Simulation summary

r2SCAN run on InHf3N5 (#2) finished: volume of the conventional unit cell (36 atoms) = 470.9 Å³
LDA run on Pt3AgZn2 (#123) finished: volume of the conventional unit cell = 84.68 Å³, number of atoms in the cell = 6